A Cu_i center in W–O glass (25 at.% W and 75 at.% O) (mean over sites) was studied in HSE (remark: this method missed its lab check; a learned potential made the glass), where its vertical (Franck–Condon) +2 → +1 transition level above the VBM equals 3.35 eV, its vertical transition level (+2 → +1), depth below the conduction band minimum equals 0.42 eV, its vertical (Franck–Condon) +1 → +2 transition level above the VBM equals 1.38 eV and its vertical transition level (+1 → +2), depth below the conduction band minimum equals 2.38 eV. vanadium aluminum carbide(11-20) in R3m (4.3 Å film) was studied in HSE, where its computed electronic band gap equals 0.0 eV. Measurements on bulk V2AlC (MAX phase, P63/mmc) find a band gap of 0 eV (a metal, no gap). NiAs-type titanium monotelluride (at 4.5 GPa) was studied in GGA-PBEsol, where its density of states within about 0.2 eV of the Fermi energy equals 0.558 states/eV per atom and its mean magnitude of the group velocity on the Fermi surface equals 2.210 10⁵ m/s. Within r²SCAN, Rb3Ti3O(PO4)3(P2O7) in Pca21 is found to have a ΔHf of -2.8 eV/atom. fluornatrocoulsellite (Na3CaMg3AlF14) was studied in r²SCAN, where its in-plane (ab) hole effective mass equals 46 m_e and its c-axis hole effective mass equals 15 m_e. tetragonal VNi3(101) on hexagonal zinc sulfide (10-10) [4H polytype] was studied in r2SCAN+rVV10, where its shortest interatomic distance across the interface equals 2.16 Å and its interface dipole Δ equals 0.27 eV. Within r2SCAN+rVV10, MnTaS4 in Pmn2_1 is found to have a modulus of rigidity of 25.4 GPa, a Young's modulus of 63.0 GPa, a Poisson's coefficient ν of 0.24, a ρ of 5.26 g/cc, a B of 33.4 GPa and a universal elastic anisotropy (AU) of 6.3. RaCd2Sb2 in P-3m1 (at 6 GPa) was studied in r²SCAN, where its lowest optical phonon frequency at Γ (imaginary shown as negative) equals 44.85 cm^-1.